Computed values

crystal & symmetry & functional & volume [Å³ per atom] \\
\hline
Cl3 Cu2 & No. 9 & DFT-r2SCAN & 22.1 \\